First-principles data

ReOs3 (space group P63/mmc) by r2SCAN meta-GGA => electric field gradient Vzz at Re -9.08 ×10²¹ V/m², (Vxx − Vyy)/Vzz at the Re site 0.00, magnitude of e²qQ/h at the Re site 426 MHz, highest NQR transition frequency for Re 128 MHz
Li2Mn(CO3)(PO4) (space group P21/m) by r2SCAN+U => electric field gradient Vzz at Li -0.132 ×10²¹ V/m², (Vxx − Vyy)/Vzz at the Li site 0.71, magnitude of e²qQ/h at the Li site 0.128 MHz, highest NQR transition frequency for Li 0.069 MHz, electric field gradient Vzz at Mn 2.67 ×10²¹ V/m², (Vxx − Vyy)/Vzz at the Mn site 0.08
Tm5In3 (space group P63/mcm) by r2SCAN meta-GGA => electric field gradient Vzz at In 15.6 ×10²¹ V/m², (Vxx − Vyy)/Vzz at the In site 0.28, magnitude of e²qQ/h at the In site 291 MHz, highest NQR transition frequency for In 48.2 MHz
C18H10CuN4O4 (space group P-1) by r2SCAN+rVV10 => electric field gradient Vzz at Cu 19.9 ×10²¹ V/m², (Vxx − Vyy)/Vzz at the Cu site 0.17, magnitude of e²qQ/h at the Cu site 106 MHz, highest NQR transition frequency for Cu 53.2 MHz
NbMoCo6 (space group Pmm2) by r2SCAN meta-GGA => electric field gradient Vzz at Nb -1.50 ×10²¹ V/m², (Vxx − Vyy)/Vzz at the Nb site 0.58, magnitude of e²qQ/h at the Nb site 11.6 MHz, highest NQR transition frequency for Nb 1.89 MHz, electric field gradient Vzz at Mo 1.20 ×10²¹ V/m², (Vxx − Vyy)/Vzz at the Mo site 0.75
CsNaMg2As2 (space group P4mm) by r2SCAN+rVV10 => electric field gradient Vzz at Cs -4.83 ×10²¹ V/m², (Vxx − Vyy)/Vzz at the Cs site 0.00, magnitude of e²qQ/h at the Cs site 0.401 MHz, highest NQR transition frequency for Cs 0.086 MHz, electric field gradient Vzz at Na 1.32 ×10²¹ V/m², (Vxx − Vyy)/Vzz at the Na site 0.00
KAu5 (space group P6/mmm) by r2SCAN meta-GGA => electric field gradient Vzz at K 1.75 ×10²¹ V/m², (Vxx − Vyy)/Vzz at the K site 0.00, magnitude of e²qQ/h at the K site 2.56 MHz, highest NQR transition frequency for K 1.28 MHz
SrAl4O7 (space group Pmn21) by r2SCAN meta-GGA => electric field gradient Vzz at Sr 3.92 ×10²¹ V/m², (Vxx − Vyy)/Vzz at the Sr site 0.71, magnitude of e²qQ/h at the Sr site 28.9 MHz, highest NQR transition frequency for Sr 4.61 MHz
tetragonal LaOF (space group P4/nmm) by r2SCAN meta-GGA => electric field gradient Vzz at La 3.51 ×10²¹ V/m², (Vxx − Vyy)/Vzz at the La site 0.00, magnitude of e²qQ/h at the La site 17.5 MHz, highest NQR transition frequency for La 3.74 MHz, electric field gradient Vzz at O 0.148 ×10²¹ V/m², (Vxx − Vyy)/Vzz at the O site 0.00
LaAgAuGe2 (space group I-4m2) by r2SCAN meta-GGA => electric field gradient Vzz at Ge 5.66 ×10²¹ V/m², (Vxx − Vyy)/Vzz at the Ge site 0.77, magnitude of e²qQ/h at the Ge site 26.8 MHz, highest NQR transition frequency for Ge 4.25 MHz
La2AuInTe5 (space group Cmc21) by r2SCAN+rVV10 => electric field gradient Vzz at In -4.33 ×10²¹ V/m², (Vxx − Vyy)/Vzz at the In site 0.55, magnitude of e²qQ/h at the In site 80.9 MHz, highest NQR transition frequency for In 13.2 MHz
K5H3Br2 (space group C2/m) by r2SCAN+rVV10 => electric field gradient Vzz at Br -0.72 ×10²¹ V/m², (Vxx − Vyy)/Vzz at the Br site 0.87, magnitude of e²qQ/h at the Br site 5.38 MHz, highest NQR transition frequency for Br 3.01 MHz
Mg3Rh2ZnIn3 (space group P-62m) by r2SCAN meta-GGA => electric field gradient Vzz at Zn 3.75 ×10²¹ V/m², (Vxx − Vyy)/Vzz at the Zn site 0.00, magnitude of e²qQ/h at the Zn site 11.1 MHz, highest NQR transition frequency for Zn 3.32 MHz, electric field gradient Vzz at In 14.5 ×10²¹ V/m², (Vxx − Vyy)/Vzz at the In site 0.34
InAlO3 (space group R-3) by r2SCAN meta-GGA => electric field gradient Vzz at In 5.31 ×10²¹ V/m², (Vxx − Vyy)/Vzz at the In site 0.00, magnitude of e²qQ/h at the In site 99.2 MHz, highest NQR transition frequency for In 16.5 MHz, electric field gradient Vzz at Al 0.50 ×10²¹ V/m², (Vxx − Vyy)/Vzz at the Al site 0.00
ScMg2Ir2 (space group Cmmm) by r2SCAN meta-GGA => electric field gradient Vzz at Sc -1.61 ×10²¹ V/m², (Vxx − Vyy)/Vzz at the Sc site 0.39, magnitude of e²qQ/h at the Sc site 8.59 MHz, highest NQR transition frequency for Sc 1.81 MHz, electric field gradient Vzz at Mg 1.25 ×10²¹ V/m², (Vxx − Vyy)/Vzz at the Mg site 0.42
Ru4PdAl5 (space group P4/mmm) by r2SCAN meta-GGA => electric field gradient Vzz at Pd -5.82 ×10²¹ V/m², (Vxx − Vyy)/Vzz at the Pd site 0.00, magnitude of e²qQ/h at the Pd site 92.9 MHz, highest NQR transition frequency for Pd 27.9 MHz
CsCuZn2Cl6 (space group C2/c) by r2SCAN+rVV10 => electric field gradient Vzz at Cs 3.35 ×10²¹ V/m², (Vxx − Vyy)/Vzz at the Cs site 0.68, magnitude of e²qQ/h at the Cs site 0.278 MHz, highest NQR transition frequency for Cs 0.057 MHz, electric field gradient Vzz at Cu -7.43 ×10²¹ V/m², (Vxx − Vyy)/Vzz at the Cu site 0.43
CaUP2 (space group R-3m) by r2SCAN meta-GGA => electric field gradient Vzz at Ca -0.71 ×10²¹ V/m², (Vxx − Vyy)/Vzz at the Ca site 0.10, magnitude of e²qQ/h at the Ca site 0.703 MHz, highest NQR transition frequency for Ca 0.151 MHz, electric field gradient Vzz at P 0.52 ×10²¹ V/m², (Vxx − Vyy)/Vzz at the P site 0.00
CrCo2ZnN (space group P4/mmm) by r2SCAN meta-GGA => electric field gradient Vzz at Cr -6.48 ×10²¹ V/m², (Vxx − Vyy)/Vzz at the Cr site 0.00, magnitude of e²qQ/h at the Cr site 23.5 MHz, highest NQR transition frequency for Cr 11.7 MHz, electric field gradient Vzz at Co -3.67 ×10²¹ V/m², (Vxx − Vyy)/Vzz at the Co site 0.05
Cs2PaI6 (space group Fm-3m) by r2SCAN+rVV10 => electric field gradient Vzz at Cs 0.00 ×10²¹ V/m², electric field gradient Vzz at Pa 0.00 ×10²¹ V/m², electric field gradient Vzz at I 6.18 ×10²¹ V/m², (Vxx − Vyy)/Vzz at the I site 0.00, magnitude of e²qQ/h at the I site 103 MHz, highest NQR transition frequency for I 30.9 MHz
Cs2BaCdBr6 (space group P21/c) by r2SCAN+rVV10 => electric field gradient Vzz at Cs -2.73 ×10²¹ V/m², (Vxx − Vyy)/Vzz at the Cs site 0.94, magnitude of e²qQ/h at the Cs site 0.227 MHz, highest NQR transition frequency for Cs 0.044 MHz, electric field gradient Vzz at Ba -1.00 ×10²¹ V/m², (Vxx − Vyy)/Vzz at the Ba site 0.97
Co8Si (space group I4/mmm) by r2SCAN meta-GGA => electric field gradient Vzz at Si 0.01 ×10²¹ V/m²
Sr2YNbO6 (space group C2/m) by r2SCAN meta-GGA => electric field gradient Vzz at Sr -5.17 ×10²¹ V/m², (Vxx − Vyy)/Vzz at the Sr site 0.56, magnitude of e²qQ/h at the Sr site 38.1 MHz, highest NQR transition frequency for Sr 6.19 MHz, electric field gradient Vzz at Y -3.05 ×10²¹ V/m², (Vxx − Vyy)/Vzz at the Y site 0.25
La4N2TeSe2 (space group C2/m) by r2SCAN+rVV10 => electric field gradient Vzz at Se -3.54 ×10²¹ V/m², (Vxx − Vyy)/Vzz at the Se site 0.29